DFT results

Formula & Space group & System & Functional & Remark & Result & expt. \\
\hline
BaHf4N6 & Cmmm & neutral V_N & r²SCAN & - & change in net spin moment caused by a single vacancy 0.00 μB & - \\
Ti3BBi & P63/mmc & - & r²SCAN & - & ε″ (interband, 0.5 eV) 74; ε″ (interband, 0.75 eV) 46; ε″ (interband, 1 eV) 44; ε″ (interband, 1.25 eV) 37; ε″ (interband, 1.5 eV) 21; ε″ (interband, 2 eV) 15 & - \\
La2Ni3PtGe4 & P-4m2 & - & r²SCAN & - & theoretical band gap with SOC 0.00 eV & - \\
CrNbWN3 & P3m1 & - & r2SCAN+rVV10 & not the ground state; doubtful & enthalpy of formation -0.69 eV per atom & - \\
CaPt4Si2 & P42/mnm & - & r²SCAN & - & absorptive part ε2 of the interband dielectric function averaged from 800 to 2500 nm 30 & - \\
CaCrCuAs2 & I-4m2 & - & r²SCAN & - & enthalpy of formation -0.60 eV per atom & - \\
Fe6AlSi & P4/mmm & neutral Al vacancy, Al-rich & r²SCAN & - & formation energy before relaxation 2.93 eV; variation of the total magnetic moment 0.7 μB & - \\
LaTaSi3 & P63/mmc & - & r²SCAN & - & per-atom electron population of the occupied Si(3p) states 2.8; EF-referenced center of mass of the occupied Si 3p partial DOS -3.35 eV & - \\
Y5GaSe4 & I4/m & - & r²SCAN & - & Drude plasma energy 3.8 eV; RMS Fermi speed 0.66 ×10⁶ m/s; ħω_ln 16 meV; coupling-weighted RMS phonon energy 18 meV; Eliashberg function moment 2∫ω α²F(ω) dω 91 meV²; median phonon energy weighted by α²F(ω)/ω 17 meV & - \\
BaSrZn2Sn2 & P-3m1 & -2.4% (0001) biaxial strain & HSE & - & theoretical Eg 0.00 eV & - \\
SrHfF6 & Fm-3m & - & r2SCAN+U, scaled to measurement & - & r2SCAN+U-derived photon energy of Mn(II) emission 2.43 eV & - \\
ZnAuF6 & P21/c & - & r²SCAN & - & per-atom electron population of the occupied Zn(3d) states 9.9; normalized first moment of the occupied Zn 3d projected density of states about the VBM -4.16 eV; per-atom electron population of the occupied Au(5d) states 8.3; normalized first moment of the occupied Au 5d projected density of states about the VBM -4.73 eV; per-atom electron population of the occupied F(2p) states 5.6; normalized first moment of the occupied F 2p projected density of states about the VBM -3.53 eV & - \\
matlockite-type PbBrF & - & - & SCAN & - & polycrystalline shear modulus G 17.0 GPa; isotropic modulus of elasticity E 44.7 GPa; Poisson's ratio (polycrystalline average) 0.312; second-order elastic constant C11 78.5 GPa; second-order elastic constant C12 38.2 GPa; second-order elastic constant C13 33.4 GPa & - \\
CaCoC & P21/c & - & r²SCAN & - & Bader partial charge averaged over Ca sites 1.35 e; Bader partial charge averaged over Co sites -0.04 e; Bader partial charge averaged over C sites -1.31 e & - \\
La3GeS2 & P-3m1 & - & r2SCAN+rVV10 & - & DOS(EF) 0.40 per eV per atom & - \\
ZnPt(CN)4 & P42/mcm & - & r²SCAN & - & mean atomic volume 19.3 Å³/atom & - \\
amorphous Si58Al33B9 oxide & - & - & r2SCAN+rVV10 & a learned potential made the glass & mean Born effective charge (BEC) on aluminum atoms 2.68 e; mean Born effective charge (BEC) on boron atoms 2.19 e; mean Born effective charge (BEC) on oxygen atoms -1.64 e; mean Born effective charge (BEC) on silicon atoms 3.21 e & - \\
Zr5Ge3 & P63/mcm & - & r2SCAN+D4 & - & a-axis lattice constant 8.068 Å; c lattice constant 5.606 Å & a = 7.99 Å (Mn5Si3 type, at 31.2% Ge) \\
Pt(Se1−xSx)2 (x = 0.8855) & P-3m1 & random-alloy phase & r2SCAN+rVV10 & - & enthalpy of formation -0.44 eV per atom & - \\
Ca4S3Se & P4/mmm & at 1 GPa & r²SCAN & - & min. optical phonon freq. at Γ (imag. as negative) 76.96 1/cm; mean electronic dielectric constant ε∞ 4.746; polarization-averaged long-wavelength refractive index 2.179; linear birefringence (e-ray index minus o-ray index) -0.003 & - \\
As2Ga2S3Te3 & R3m & - & rev-vdW-DF2 & - & electronic DOS in a window of about ±0.2 eV centered on the Fermi energy 0.193 states/eV per atom & - \\
Ag2CuAsSe4 & I-4 & (110) surface, ending in half a plane of Se over AgAs and, on the other side, ending in half a plane of Se over Se and AgCu & r2SCAN+rVV10 & - & surface energy γ̄ (mean of top and bottom surfaces) 0.50 J/m2; half the trace of the mean surface stress tensor (tensile positive) 0.7 N/m & - \\
AgGe2AsS6 & C2/c & - & r2SCAN shifted to the HSE06 gap & - & refractive index at 589 nm for light polarized at 24° to a 2.93; index of refraction for b-polarized light (589 nm) 2.94; n(589 nm) at 44° from c 3.44 & - \\
Yb2Pb & P63/mmc & - & r²SCAN & - & real part of the dielectric constant at a wavelength of 633 nm 11; ε2 at 633 nm 21 & - \\
Bi2O2S & Pnnm & interstitial S & the study of a defect (r2SCAN, against HSE06's band edges) & - & E_form (mid-gap Fermi level, growth conditions favoring the defect) 1.63 eV; interstitial formation energy at mid-gap (elemental reference) 1.11 eV & - \\
C4H7N2O3PZn & P212121 & - & HSE & - & theoretical Eg 6.04 eV & - \\
Ba2AuGa2 & C2/c & - & r²SCAN & metallic, and in good metals electrons carry most of the heat & bulk/shear modulus ratio 2.25; longitudinal sound velocity vL 3.02 km/s; transverse sound velocity 1.60 km/s; Debye sound velocity vD 1.79 km/s; Debye temperature TD 173 K; minimum lattice thermal conductivity κ_min 0.37 W m-1 K-1 & - \\
Li4NiCo3(PO4)4 & Pm & - & r2SCAN+U & - & net magnetic moment μ 0.04 μB per atom & - \\
Ti2NiPd & Pm & - & r²SCAN & - & elastic modulus c44 58.1 GPa; elastic modulus c55 30.3 GPa; elastic modulus c66 64.6 GPa; elastic modulus c15 15.5 GPa; elastic modulus c25 -7.7 GPa; elastic modulus c35 16.8 GPa & - \\
Sr7LaTi2V6O24 & R-3m & double counting: following, bands: r2scan, kelvin: 600 & r2SCAN+DMFT at 600 K, paramagnetic & - & paramagnetic DMFT band gap 0.0 eV & - \\
MgZn7Se8 & F-43m & Hf_Mg & r2SCAN with HSE06 band edges & further charges may be stable & no-phonon line energy for hole trapping by the defect in charge state +1 1.72 eV; dFC (hole capture, initial charge state +1) 0.25 eV; mean energy of the phonons coupled to hole capture by a centre of charge +1 25 meV; lower-bound Huang-Rhys factor for capture of a hole by the defect with charge +1 9.9; classical hole capture barrier from the configuration coordinate diagram (initial charge +1) 2.19 eV; emission peak energy for radiative hole capture in charge state +1 1.47 eV & - \\
RbBF4 & Pnma & conduction electrons & HSE06 + SOC & - & thermopower S with 1e+18 carriers/cm³ at 300 K -421 μV K⁻¹; thermopower S with 1e+19 carriers/cm³ at 300 K -229 μV K⁻¹; thermopower S with 1e+20 carriers/cm³ at 300 K -76 μV K⁻¹ & - \\